First-principles data

With r2SCAN, we obtain for tetragonal Pt7BiSb2 (I4/mmm) an average atomic basin volume of platinum from Bader analysis of 19.6 Å^3, an average atomic basin volume of bismuth from Bader analysis of 17.0 Å^3 and an average atomic basin volume of antimony from Bader analysis of 16.5 Å^3. With r2SCAN, we obtain for orthorhombic Zr3Cu3Zn8 (Immm) an average atomic basin volume of zirconium from Bader analysis of 15.5 Å^3, an average atomic basin volume of copper from Bader analysis of 13.7 Å^3 and an average atomic basin volume of zinc from Bader analysis of 15.7 Å^3. With r2SCAN, we obtain for tetragonal Sc5Ru4Hg (P4/mmm) an average atomic basin volume of scandium from Bader analysis of 10.4 Å^3, an average atomic basin volume of ruthenium from Bader analysis of 23.4 Å^3 and an average atomic basin volume of mercury from Bader analysis of 27.6 Å^3. Calculations on orthorhombic La2Ag2In (Cmmm) with r2SCAN yield an average atomic basin volume of lanthanum from Bader analysis of 24.6 Å^3, an average atomic basin volume of silver from Bader analysis of 25.4 Å^3 and an average atomic basin volume of indium from Bader analysis of 33.6 Å^3.